Simulation summary

According to LDA, Ti4AuC2S (P-6m2, No. 187) has a formation energy per atom of -1.08 eV/atom.

At the r2SCAN+rVV10 shifted to the HSE06 gap level, HfTeSe4 (P2/m, No. 10) shows a long-wavelength refractive index of 3.78, an optical dielectric constant of 14.3, a n at 589 nm of 4.96, an optical anisotropy Δn in the long-wavelength limit of 1.041, a birefringence at 589 nm of 2.029 and an absorption threshold for vertical transitions at α = 1 μm⁻¹ of 1.38 eV.

According to r²SCAN, BaSn2O3 (C2, No. 5) has a 11 component of the elastic stiffness tensor in Voigt notation of 65.1 GPa, a 12 component of the elastic stiffness tensor in Voigt notation of 24.9 GPa, a 13 component of the elastic stiffness tensor in Voigt notation of 36.2 GPa, a 22 component of the elastic stiffness tensor in Voigt notation of 58.3 GPa, a 23 component of the elastic stiffness tensor in Voigt notation of 20.0 GPa and a 33 component of the elastic stiffness tensor in Voigt notation of 87.1 GPa.

According to r2SCAN+U, α-SrCr2O4 (at T = 300 K) has a lattice thermal conductivity of 15 W/(m K), a κL (isotopically pure) of 16 W/(m K), a lattice thermal conductivity of a polycrystal with 100 nm grains of 10 W/(m K), a lattice contribution to the thermal diffusivity of 6.2 mm²/s, a volumetric specific heat at constant volume of 2.48 MJ/(m³ K) and a heat-capacity-weighted anharmonic phonon linewidth as a percentage of frequency of 0.68.

According to HSE06, VPd3Se4 (P-43m, No. 215) has a frequency of the lowest Γ-point optical mode (negative values denote imaginary frequencies) of 26.99 cm^-1.

At the HSE06 level, Li3At2Cl (Imm2, No. 44) shows a computed bandgap of 3.99 eV.

At the HSE06 level, BaCuZnIn (R3m, No. 160) (using the BaPtZnIn cell parameters) shows a computed bandgap of 0.00 eV.

At the HSE06 level, Ag2PaF8 (Fmm2) shows a size of the largest magnetic moment inside any silver atomic sphere of 0.47 μB and a size of the largest magnetic moment inside any fluorine atomic sphere of 0.12 μB.

According to vdW-DF-cx, Ba2SrCaAu (P4/mmm) has a density of states within about 0.2 eV of the Fermi energy of 0.659 states/eV per atom.

According to r²SCAN, TaSiSb (P4/nmm, No. 129) has a shear modulus of 104 GPa, an elastic modulus of 252 GPa, a Poisson's ratio of 0.21, a volumetric mass density of 10.1 g cm⁻³, a bulk modulus −V(∂P/∂V) of 147 GPa and a universal anisotropic index of 0.11.

At the HSE06 + SOC level, electrons in the conduction band of Ca5As3F (I4/mcm, No. 140) shows a peak relaxation-time-normalized power factor at room temperature of 11 ×10¹⁰ W/(m K² s), a peak relaxation-time-normalized power factor at 600 K of 30 ×10¹⁰ W/(m K² s) and a peak relaxation-time-normalized power factor at 900 K of 45 ×10¹⁰ W/(m K² s).

At the r²SCAN level, Cd3PbS2Te2 (R3m, No. 160) (using the Cd3HgS2Te2 cell parameters) shows a mean distance to the closest neighbouring atom of 2.648 Å and an average Pb-site bond length (4 nearest neighbors) of 2.981 Å.

At the LMBJ level, Na2ZnSnSe4 (I-42m, No. 121) (at 1 GPa) shows a computed bandgap of 2.41 eV.

According to DD-RSH-CAM, cubic spinel CdIn2O4 has a computed bandgap of 3.68 eV.

At the r²SCAN level, YPdGa3 (Pnma, No. 62) shows an Y 4d projected DOS at the Fermi level (states/eV per Y atom) of 0.64, a Pd 4d projected DOS at the Fermi level (states/eV per Pd atom) of 0.17, a Ga 4s projected DOS at the Fermi level (states/eV per Ga atom) of 0.035 and a Ga 4p projected DOS at the Fermi level (states/eV per Ga atom) of 0.27.

According to PBEsol+D3, Al2SeS (R3m, No. 160) (using the Ga2SeS cell parameters) has a computed Eg^dir of 1.964 eV.

At the r2SCAN+rVV10 level, C16H16Se2 (P2_1/c, No. 14) shows an effective electron mass at 2° to the a* axis of 1.3 m_0, an effective mass of electrons along the crystallographic b axis of 8.3 m_0 and an electron effective mass at 2° from the c axis of 9.5 m_0.

According to HSE06, SrMgLa2 (Fm-3m) has a frequency of the lowest Γ-point optical mode (negative values denote imaginary frequencies) of 90.72 cm^-1.

At the r2SCAN+rVV10 and r2SCAN level, CsSm2CuSe4 (Cmcm, No. 63) shows a wavenumber of the most intense infrared band of 163 cm^-1, an intensity of the strongest infrared line of 471 km/mol, an IR intensity summed over all modes of 1777 km/mol and a highest polar LO phonon frequency of 214 cm^-1.

According to r²SCAN, Au4Sn (C2/m, No. 12) has an average interband ε₂ between 800 and 2500 nm of 54.

At the PBE0 level, InGa2Al2P5 (R3m) shows a computed Eg^dir of 2.878 eV.

According to PET-OMat-S (machine-learned potential), SmNi2P2 (Fmmm, No. 69) has a volume per atom of 14.5 Å^3/atom.

At the r²SCAN level, Ta3S4 (P63/m) shows a computed Eg^SOC of 0.00 eV.

According to r²SCAN, MgPd6As (P4/mmm, No. 123) has an As NQCC (absolute value) of 6.02 MHz and a max. NQR freq. (As) of 3.01 MHz.